Calculated properties

compound & symmetry & functional & E$_{hull}$ [meV per atom] & cohesive energy of the solid [eV per atom] & electronic density of states at the Fermi level N(E$_{F}$) [per eV per atom] & unrenormalized Sommerfeld coefficient γ$_{0}$ [mJ/(mol K²)] & mass density [g/cm³] & formation energy with SOC [eV per atom] \\
\hline
Ta$_{2}$PdSe$_{7}$ & C2/m & r2SCAN+rVV10 & 9 & 4.71 & 0.10 & 2.3 & 7.57 & -0.698 \\
Ba$_{2}$AuS & Pmmn & r2SCAN+rVV10 & 101 & 4.34 & 0.51 & 4.84 & 6.10 & -1.492 \\